Task: estimate the r²SCAN result for cubic CuCo4InSe8 (space group F-43m, no. 216) (T = 300 K).
Answer: phonon frequency at which cumulative κ_lat reaches 50% of the total 45 cm^-1 and phonon frequency at which cumulative κ_lat reaches 90% of the total 112 cm^-1

Q: What does r²SCAN give for monoclinic CuInMo2O8 (space group C2/c, no. 15) (T = 600 K)?
A: The phonon frequency at which cumulative κ_lat reaches 50% of the total is 65 cm^-1 and the phonon frequency at which cumulative κ_lat reaches 90% of the total is 306 cm^-1.

Q: What does r2SCAN+rVV10 give for MgZrSe3 (space group P21/m) (at 300 K)?
A: The phonon frequency at which cumulative κ_lat reaches 50% of the total is 41 cm^-1 and the phonon frequency at which cumulative κ_lat reaches 90% of the total is 113 cm^-1.

Q: What does r2SCAN+U give for NaVF4 (space group P21/c) (at 300 K)?
A: The phonon frequency at which cumulative κ_lat reaches 50% of the total is 59 cm^-1 and the phonon frequency at which cumulative κ_lat reaches 90% of the total is 384 cm^-1.

Q: What does r²SCAN give for C49 hafnium disilicide (space group Cmcm, no. 63) (T = 300 K)?
A: The phonon frequency at which cumulative κ_lat reaches 50% of the total is 78 cm^-1 and the phonon frequency at which cumulative κ_lat reaches 90% of the total is 247 cm^-1.

Q: What does r²SCAN give for monoclinic Th(AsO4)F (space group C2/m, no. 12) (T = 300 K)?
A: The phonon frequency at which cumulative κ_lat reaches 50% of the total is 45 cm^-1.

Q: What does r²SCAN give for tetragonal BaLa2PtO5 (space group P4/mbm, no. 127) (T = 600 K)?
A: The phonon frequency at which cumulative κ_lat reaches 50% of the total is 61 cm^-1 and the phonon frequency at which cumulative κ_lat reaches 90% of the total is 365 cm^-1.

Q: What does r2SCAN+rVV10 give for CdSnSbP (space group Cc) (at 600 K)?
A: The phonon frequency at which cumulative κ_lat reaches 50% of the total is 27 cm^-1 and the phonon frequency at which cumulative κ_lat reaches 90% of the total is 74 cm^-1.

Q: What does r²SCAN give for W5Ge3 (space group I4/mcm) (at 300 K)?
A: The phonon frequency at which cumulative κ_lat reaches 50% of the total is 59 cm^-1 and the phonon frequency at which cumulative κ_lat reaches 90% of the total is 192 cm^-1.

Q: What does r²SCAN give for Zr3AlC2 MAX phase (T = 300 K)?
A: The phonon frequency at which cumulative κ_lat reaches 50% of the total is 72 cm^-1 and the phonon frequency at which cumulative κ_lat reaches 90% of the total is 204 cm^-1.

Task: estimate the r²SCAN result for Na3Ca2TaO6 (space group Fddd) (at 600 K).
Answer: phonon frequency at which cumulative κ_lat reaches 50% of the total 57 cm^-1 and phonon frequency at which cumulative κ_lat reaches 90% of the total 215 cm^-1

Task: estimate the r2SCAN+U result for Zn3CoO4 (space group Pmn21) (at 300 K).
Answer: phonon frequency at which cumulative κ_lat reaches 50% of the total 72 cm^-1 and phonon frequency at which cumulative κ_lat reaches 90% of the total 156 cm^-1

Task: estimate the r2SCAN+U result for Co2InSnO6 (space group R3) (at 600 K).
Answer: phonon frequency at which cumulative κ_lat reaches 50% of the total 64 cm^-1 and phonon frequency at which cumulative κ_lat reaches 90% of the total 136 cm^-1

Q: What does r2SCAN+U give for Ba4Mn3ScO12 (space group R-3m) (at 300 K)?
A: The phonon frequency at which cumulative κ_lat reaches 50% of the total is 57 cm^-1 and the phonon frequency at which cumulative κ_lat reaches 90% of the total is 203 cm^-1.

Q: What does r2SCAN+U give for tetragonal Mg14ZnNiO16 (space group P4/mmm, no. 123) (T = 300 K)?
A: The phonon frequency at which cumulative κ_lat reaches 50% of the total is 70 cm^-1 and the phonon frequency at which cumulative κ_lat reaches 90% of the total is 330 cm^-1.

Q: What does r²SCAN give for bronze-phase titanium dioxide (T = 300 K)?
A: The phonon frequency at which cumulative κ_lat reaches 50% of the total is 77 cm^-1 and the phonon frequency at which cumulative κ_lat reaches 90% of the total is 297 cm^-1.

Q: What does r²SCAN give for trigonal SrVTeO6 (space group P312, no. 149) (T = 300 K)?
A: The phonon frequency at which cumulative κ_lat reaches 50% of the total is 66 cm^-1 and the phonon frequency at which cumulative κ_lat reaches 90% of the total is 185 cm^-1.

Task: estimate the r²SCAN result for rhombohedral Ba3Pt2O9 (space group R-3c, no. 167) (T = 300 K).
Answer: phonon frequency at which cumulative κ_lat reaches 50% of the total 49 cm^-1 and phonon frequency at which cumulative κ_lat reaches 90% of the total 101 cm^-1

Q: What does r2SCAN+U give for hexagonal Ca2V3O8 (space group P6_3, no. 173) (T = 300 K)?
A: The phonon frequency at which cumulative κ_lat reaches 50% of the total is 69 cm^-1 and the phonon frequency at which cumulative κ_lat reaches 90% of the total is 172 cm^-1.

Q: What does r2SCAN+rVV10 give for trigonal InSnSe (space group P-3m1, no. 164) (T = 600 K)?
A: The phonon frequency at which cumulative κ_lat reaches 50% of the total is 34 cm^-1 and the phonon frequency at which cumulative κ_lat reaches 90% of the total is 68 cm^-1.

Task: estimate the r2SCAN+U result for triclinic CaNiP2O7 (space group P-1, no. 2) (T = 300 K).
Answer: phonon frequency at which cumulative κ_lat reaches 50% of the total 66 cm^-1 and phonon frequency at which cumulative κ_lat reaches 90% of the total 213 cm^-1

Q: What does r²SCAN give for Ti3B4 (space group Immm) (at 300 K)?
A: The phonon frequency at which cumulative κ_lat reaches 50% of the total is 134 cm^-1 and the phonon frequency at which cumulative κ_lat reaches 90% of the total is 232 cm^-1.

Q: What does r²SCAN give for cubic AgZnCr4Se8 (space group F-43m, no. 216) (T = 600 K)?
A: The phonon frequency at which cumulative κ_lat reaches 50% of the total is 33 cm^-1 and the phonon frequency at which cumulative κ_lat reaches 90% of the total is 101 cm^-1.

Task: estimate the r²SCAN result for weberite-type Ho3TaO7 (T = 300 K).
Answer: phonon frequency at which cumulative κ_lat reaches 50% of the total 42 cm^-1 and phonon frequency at which cumulative κ_lat reaches 90% of the total 176 cm^-1

Task: estimate the r2SCAN+U result for trigonal MgZnCoF6 (space group P-31c, no. 163) (T = 300 K).
Answer: phonon frequency at which cumulative κ_lat reaches 50% of the total 73 cm^-1 and phonon frequency at which cumulative κ_lat reaches 90% of the total 224 cm^-1

Task: estimate the r²SCAN result for monoclinic LaAu2(SO4)4 (space group C2/m, no. 12) (T = 300 K).
Answer: phonon frequency at which cumulative κ_lat reaches 50% of the total 42 cm^-1 and phonon frequency at which cumulative κ_lat reaches 90% of the total 173 cm^-1

Q: What does r2SCAN+U give for MgMnO(PO4) (space group Cc) (at 300 K)?
A: The phonon frequency at which cumulative κ_lat reaches 50% of the total is 80 cm^-1 and the phonon frequency at which cumulative κ_lat reaches 90% of the total is 240 cm^-1.

Task: estimate the r2SCAN+U result for rhombohedral iron(II) sulfite (FeSO3) (space group R-3, no. 148) (T = 600 K).
Answer: phonon frequency at which cumulative κ_lat reaches 50% of the total 54 cm^-1 and phonon frequency at which cumulative κ_lat reaches 90% of the total 159 cm^-1

Task: estimate the r²SCAN result for cubic CuZnCr4S8 (space group F-43m, no. 216) (T = 600 K).
Answer: phonon frequency at which cumulative κ_lat reaches 50% of the total 51 cm^-1 and phonon frequency at which cumulative κ_lat reaches 90% of the total 137 cm^-1

Q: What does r²SCAN give for monoclinic MnAl2Se2S2 (space group C2, no. 5) (T = 300 K)?
A: The phonon frequency at which cumulative κ_lat reaches 50% of the total is 40 cm^-1 and the phonon frequency at which cumulative κ_lat reaches 90% of the total is 95 cm^-1.

Q: What does r²SCAN give for PtSc6O12 (space group R-3) (at 600 K)?
A: The phonon frequency at which cumulative κ_lat reaches 50% of the total is 76 cm^-1 and the phonon frequency at which cumulative κ_lat reaches 90% of the total is 326 cm^-1.

Task: estimate the r2SCAN+rVV10 result for monoclinic K4CuAgAs2 (space group C2/m, no. 12) (T = 300 K).
Answer: phonon frequency at which cumulative κ_lat reaches 50% of the total 37 cm^-1 and phonon frequency at which cumulative κ_lat reaches 90% of the total 104 cm^-1